compound & space group & method & result \\
\hline
TlNbOF4 & C2 & r2SCAN meta-GGA & cell volume V (Z = 2) 288.5 Å³ \\
Fe3La4Si5 & Amm2, no. 38 & GGA-PBE & cell volume V (Z = 2) 501.8 Å³ \\
Pd2Y2O7 & Fd-3m, no. 227 & r2SCAN meta-GGA & cell volume V 1044 Å³; number of formula units Z 8 \\
WTa3N4 & Imm2, no. 44 & SevenNet-l3i5 (machine-learned potential) & cell volume V 172.8 Å³; number of formula units Z 2; volume per atom 10.80 Å³ \\
GeSiHI & P3m1, no. 156 & r2SCAN+rVV10 & cell volume V (4 atoms) 96.32 Å³ \\
Bi2SrO4 & C2/m, no. 12 & HSE06+D3(BJ) & cell volume V (Z = 4) 481.1 Å³ \\
L10 PtNi & - & GGA-PBE & cell volume V 26.79 Å³; number of atoms in the cell 2; volume per atom 13.40 Å³ \\
TaCu2KSe4 & Ama2, no. 40 & r2SCAN meta-GGA & cell volume V (Z = 4) 840.9 Å³ \\
SnHf2Ba3O9 & P-3m1, no. 164 & GGA-PBEsol & cell volume V (Z = 1) 214.7 Å³ \\
AlPd2Y6 & Immm, no. 71 & r2SCAN meta-GGA & cell volume V 952.6 Å³; number of formula units Z 4 \\
chalcopyrite CdSnAs2 & I-42d & GGA-PBEsol & cell volume V (Z = 4) 448.4 Å³ \\
Zn2Y & P6/mmm, no. 191 & r2SCAN meta-GGA & cell volume V 59.91 Å³; number of atoms in the cell 3; volume per atom 19.97 Å³ \\